Q: What does HSE06 with spin–orbit coupling give for conduction electrons in Rb₂Sr(SeO₄)₂ (R-3m, No. 166)?
A: The S at carrier concentration 1e+18 cm⁻³ and T = 900 K is -545 μV/K, the S at carrier concentration 1e+19 cm⁻³ and T = 900 K is -348 μV/K and the S at carrier concentration 1e+20 cm⁻³ and T = 900 K is -164 μV/K.

Task: estimate the r²SCAN with spin–orbit coupling result for holes in Hg4Te3Se (Pmn21) (remark: The undoped crystal's own electrons and holes change the coefficient by 10 μV/K or more up to 10¹⁹ per cm³ at 300 K, up to 10²⁰ at 600 K and up to 10²⁰ at 900 K, and the second set's often at heavier doping and lower temperature too. Those values, of which some even have their sign reversed, hang on the gap, and on giving electrons and holes the same relaxation time. r2SCAN usually makes a gap too narrow. HSE06 gives these bands no gap).
Answer: S at carrier concentration 1e+18 cm⁻³ and T = 900 K -63 μV/K, S at carrier concentration 1e+19 cm⁻³ and T = 900 K -35 μV/K, S at carrier concentration 1e+20 cm⁻³ and T = 900 K 147 μV/K and S at carrier concentration 1e+21 cm⁻³ and T = 900 K 75 μV/K

Task: estimate the r²SCAN with spin–orbit coupling result for conduction electrons in chalcopyrite ZnSiSb₂ (remark: The undoped crystal's own electrons and holes change the coefficient by 10 μV/K or more up to 10¹⁹ per cm³ at 900 K, and the second set's often at heavier doping and lower temperature too. Those values hang on the gap, and on giving electrons and holes the same relaxation time. r2SCAN usually makes a gap too narrow. HSE06 gives these bands a gap of 1.02 eV).
Answer: S at carrier concentration 1e+18 cm⁻³ and T = 900 K -315 μV/K, S at carrier concentration 1e+19 cm⁻³ and T = 900 K -471 μV/K, S at carrier concentration 1e+20 cm⁻³ and T = 900 K -290 μV/K and S at carrier concentration 1e+21 cm⁻³ and T = 900 K -125 μV/K